Calculated properties

| compound | space group | case | method | result | observed |
|---|---|---|---|---|---|
| Ga1 O4 P1 | I4̄ | - | r²SCAN | shear elastic modulus 20.1 GPa; modulus of elasticity in tension 48.0 GPa; Poisson's ratio 0.20; ρ 3.07 g/cm^3; bulk modulus under hydrostatic loading 24.8 GPa; universal anisotropy factor AU 0.88 | Ga1 O4 P1 (trigonal (quartz form), P3121): density = 3.54 g/cm³ (X-ray density) |
| La3 Sn7 | Cmmm | - | r²SCAN | elastic tensor component C11 101 GPa; elastic tensor component C12 40.5 GPa; elastic tensor component C13 43.6 GPa; elastic tensor component C22 63.6 GPa; elastic tensor component C23 41.0 GPa; elastic tensor component C33 92.1 GPa | - |
| Br1 Co2 Na5 S4 | I4mm | - | r²SCAN | phonon cutoff frequency 344 cm-1; highest LO phonon frequency at Γ 334 cm-1; phonon band center 174 cm-1; Debye temperature from the first moment of the phonon density of states 333 K; largest phonon band gap 22 cm-1; E_ZPE 32.3 meV/atom | - |
| KLiSiB3 | R-3m | - | r2SCAN+rVV10 | ρ 1.83 g/cm^3; energy above the convex hull of competing phases 56 meV/atom; atomization energy per atom 4.53 eV/atom | - |
| Ba3 Cs2 Cu2 S10 Sb2 | C2/m | - | r2SCAN+rVV10 | Cu NQCC (absolute value) 13.5 MHz; highest Cu NQR frequency 7.76 MHz; main component Vzz of the EFG tensor at Sb -27.6 ×10²¹ V/m²; antimony electric field gradient (EFG) asymmetry parameter 0.03; Sb NQCC (absolute value) 362 MHz; highest Sb NQR frequency 109 MHz | - |
| Al3 Zn3 Zr2 | Pmmm | neutral Zr-on-Zn antisite defect (Zr_Zn) (next to 4 Al, 4 Zn and 4 Zr), 32-atom cell, from the pure elements | PET-OMAD-S (machine-learned potential) | defect formation energy 1.2 eV | - |
| Ca3 Ni2 P4 Zn2 | P3̄m1 | - | r²SCAN | K0 84 GPa | - |
| NaInGe | F-43m | - | r²SCAN | germanium 4p occupation number per atom 3.2; centre of gravity of the occupied Ge 4p states with respect to the Fermi energy -2.52 eV | - |